With a learned potential, we obtain for melt-quenched amorphous strontium aluminum silicon tantalum oxide (Al/(Sr+Al+Si+Ta) = 0.21, Si/(Sr+Al+Si+Ta) = 0.21, Ta/(Sr+Al+Si+Ta) = 0.21) a density (d) of 4.593 g/cc, a number density of atoms of 67.323 atoms/nm³ and an average cation coordination number of 5.509.

With PET-MAD-S 1.6 (machine-learned potential), we obtain for CuNb$_{2}$Sb$_{3}$ (#115) (+0.75% [001] uniaxial strain) (remark: without LO-TO splitting) a top zone-centre optical mode of 208 cm^-1.

With r²SCAN+rVV10, we obtain for RbKGeTeSe$_{2}$ (#12) a Rb 4p electron count per atom (filled states) of 6.0, an occupied Rb 4p band center relative to the valence band maximum of -10.90 eV, a K 3p electron count per atom (filled states) of 6.0, an occupied K 3p band center relative to the valence band maximum of -13.88 eV, a Ge 4s electron count per atom (filled states) of 1.3 and an occupied Ge 4s band center relative to the valence band maximum of -9.50 eV.

Calculations on hexagonal diiron phosphide with r2SCAN yield a magnetisation μ_0M computed with the r²SCAN functional of 1.12 T, an anisotropy field μ0H_A (self-consistent r2SCAN) of 3.5 T and an upper bound on (BH)_max from self-consistent r2SCAN of 247 kJ/m³.

With r²SCAN+rVV10, we obtain for Y$_{4}$P$_{3}$ (#166) a N_4d(E$_{F}$) of Y in states/(eV·Y atom) of 0.45 and a N_3p(E$_{F}$) of P in states/(eV·P atom) of 0.037.

Calculations on a neutral vacancy on the In sublattice (site 2 of 2) in Mg$_{12}$AuIn$_{3}$ (#123) (supercell of 32 atoms) with r2SCAN yield a mean radial shift ⟨Δr⟩ of the defect's first neighbours (negative if inward) of 0.005 Å and a greatest distance moved by any host atom of 0.100 Å.

With HSE06, we obtain for KSnCl$_{2}$F (#11) a calculated bandgap energy of 4.0 eV.

With r²SCAN+rVV10, we obtain for the ScGeSe$_{3}$(010) surface (#36) (Se-terminated, with Se and Ge beneath) an outward relaxation of surface Se atoms relative to the slab center of 0.00 Å.

With r²SCAN + SOC, we obtain for stibnite antimony sulfide an intrinsic electrical conductivity in the a direction divided by the relaxation time at 900 K of 0.00034 ×10¹⁸ per Ω m s, a σ$_{bb}$/τ at zero doping and T = 900 K of 0.0038 ×10¹⁸ per Ω m s and an intrinsic σ/τ along c at 900 K of 0.00089 ×10¹⁸ per Ω m s.

With HSE06 with r²SCAN's spin-orbit shift, we obtain for a hafnium triselenide/cadmium iodide heterobilayer a calculated bandgap of the bottom layer of 3.116 eV and a calculated bandgap of the top layer of 1.053 eV.

With PBEsol, we obtain for Cs$_{3}$MnO$_{4}$ (#121) a mean atomic volume of 23 A^3/atom.

Calculations on In4P3Sb (Pmm2) with LDA yield a mean atomic volume of 27 A^3/atom.

With HSE06, we obtain for CuPuCl$_{4}$ (#15) a calculated direct gap E$_{g}$^dir of 3.04 eV.

Calculations on BePt$_{2}$S$_{3}$ (#119) (temperature: 300, mass of: Pt, mass: 65.4) with Boltzmann equation in r²SCAN, with Pt's mass set to 65.4 yield a wave-like tunneling fraction of the lattice thermal conductivity at 300 K from the Boltzmann transport equation in r2SCAN with the mass of one element altered of 0.08 %, a 4-phonon to total scattering rate ratio τ$_{4ph}$⁻¹/τ$_{tot}$⁻¹ for heat-carrying modes with one element's mass rescaled (phonon BTE, r2SCAN, 300 K) of 6.3 %, a κ-weighted median phonon MFP at 300 K with mass substitution on one element (Boltzmann transport, r2SCAN meta-GGA) of 218.4 nm, a κ$_{L}$ along a at 300 K (BTE, r2SCAN, one element's mass modified) of 79.28 W/m·K, a phonon thermal conductivity along the b axis at T = 300 K from r²SCAN Boltzmann transport calculations with the mass of one atomic species modified of 79.28 W/m·K and a c-axis lattice thermal conductivity at 300 K from the Boltzmann transport equation in r2SCAN with the atomic mass of one element altered of 33.48 W/m·K.

With r2SCAN, we obtain for RbBeCrS$_{3}$ (#63) a mean atomic volume of 21 A^3/atom.

With HSE03, we obtain for the In$_{4}$GaP$_{5}$(100) surface (#82) (film thickness 9.1 Å) a calculated bandgap energy of 1.5 eV. When bulk Ga0.2In0.8P (alloy, F-43m) is measured, the band gap is 1.54 eV (single crystal, 300 K, direct, absorption).

Calculations on C$_{13}$H$_{12}$O$_{2}$S$_{2}$ (#4) with r²SCAN+rVV10 yield a mean atomic volume of 10 A^3/atom.

Calculations on NiPtTaO$_{6}$ (#102) with r²SCAN+U yield a saturation magnetic polarisation J$_{s}$ of 0.35 T and a spin polarisation at the Fermi level of -43 %.

Calculations on TiO(SO$_{4}$)·H$_{2}$O (#19) with HSE06 yield a calculated direct gap E$_{g}$^dir of 4.21 eV and a calculated E$_{g}$ (with SOC) of 4.19 eV.

Calculations on Ca3 Sb3 Sm1 (No. 9) with r²SCAN+rVV10 yield a b-axis hole effective mass of 0.22 mₑ, a hole effective mass at 2° from the normal to the ab plane of 0.28 mₑ and a m$_{h}$ at 2° to [100] of 0.33 mₑ.

With r2SCAN, we obtain for LaYMn$_{2}$Si$_{2}$ (#99) an elastic stiffness constant C$_{11}$ of 152 GPa, an elastic stiffness constant C$_{12}$ of 31.7 GPa, an elastic stiffness constant C$_{13}$ of 48.6 GPa, an elastic stiffness constant C$_{33}$ of 105 GPa, an elastic stiffness constant C$_{44}$ of 55.3 GPa and an elastic stiffness constant C$_{66}$ of 66.6 GPa.

With r²SCAN+rVV10, we obtain for melt-quenched amorphous silicon yttrium boron oxide (Y/(Si+Y+B) = 0.26, B/(Si+Y+B) = 0.12) (remark: a learned potential made the glass) a mass per unit volume of 3.046 g/cc, an elastic modulus of 60.790 GPa, an average cation coordination number of 4.470, an average bond length of 1.856 Å and an energy of formation ΔE$_{f}$ of -3.129 eV/atom.

Calculations on AuGa (#62) with r2SCAN yield an unscreened plasma frequency of 6.34 eV, a v$_{F}$,rms of 10.6 ×10⁵ m/s, an interconnect figure of merit ρλ of 13.8 ×10⁻¹⁶ Ω m², a lowest plasma frequency ω$_{p}$ of 5.32 eV, a ħω_p (max) of 7.36 eV and a resistivity scaling figure of merit ρλ for the best axis of 10.5 ×10⁻¹⁶ Ω m².

With r2SCAN, we obtain for CaHfRu$_{6}$B$_{4}$ (#47) a width of the hyperbolic region of 0.00 eV and an absorptive part ε$_{2}$ of the interband dielectric function averaged from 800 to 2500 nm of 48.

With r²SCAN with HSE06 band edges, we obtain for a N atom occupying an O lattice site in CaBi$_{2}$HfO$_{6}$ (#146) (9b site (0.01, 0.42, 0.78)) a zero-phonon transition energy for electron capture by the q = 0 defect of 3.16 eV, a reorganisation energy λ for electron capture by a centre of charge 0 of 0.90 eV, a mean phonon energy ħω for electron capture at q = 0 of 46 meV, a lower bound on the Huang–Rhys factor S for electron capture in charge state 0 of 19.8, a classical electron capture barrier for charge state 0 of 1.41 eV and a vertical emission energy for radiative electron capture by the 0 state of 2.26 eV.

Calculations on SrCoGe$_{2}$ (#166) with r2SCAN yield a total magnetic moment per atom of 0.2 μ_B/atom.

Calculations on RaSc$_{2}$Si$_{3}$O$_{10}$ (#11) with r2SCAN yield a calculated bandgap energy of 5.4 eV.

Calculations on the Mg$_{2}$Rh$_{2}$Si(100) surface (#127) (film thickness 6.1 Å) with HSE06 (remark: doubtful: it includes the strain energy of another functional's geometry) yield a γ$_{surf}$ of 2.0 J/m².

With r2SCAN, we obtain for Y$_{4}$Rh$_{3}$Au (#123) (remark: metallic, and in good metals electrons carry most of the heat) a Debye temperature (Θ$_{D}$) of 233 K and a minimum lattice contribution to the thermal conductivity of 0.59 W/m·K.

With r²SCAN+U+rVV10, we obtain for NiBr$_{2}$ (nickel(II) bromide) (#166) (calculated at 600 K) a median heat-carrier speed in the most thermally conductive direction of 1.8 km/s and a median phonon lifetime (heat-carrying modes, κ$_{max}$ direction) of 4.0 ps.

Calculations on AgInAl4Te8 (C2) with r²SCAN+rVV10 and r²SCAN yield an effective e$_{33}$ along the optimum direction of 0.12 C m⁻², a maximum d$_{33}$ over all directions of 2.4 pC/N, a maximum shear piezoelectric charge constant of 4.8 pC/N, an absolute value of the hydrostatic piezoelectric modulus d$_{h}$ of 0.2 pC/N, a highest longitudinal piezoelectric coefficient g of 26.0 mV m/N and a largest squared electromechanical coupling coefficient for thickness vibration of 0.2 %.

Calculations on MgNiPdIn (#216) with r2SCAN yield a compression modulus of 122 GPa.